Computed values

thallium manganese indium chloride Tl2MnIn2Cl6 (space group C2/m, no. 12); HSE; theoretical smallest direct gap 2.54 eV; theoretical band-gap energy (incl. SOC) 2.47 eV